First-principles data

TiVN (P4/nmm, No. 129); anisotropic Eliashberg theory in PBEsol; superconducting temperature by anisotropic Eliashberg theory 1.7 K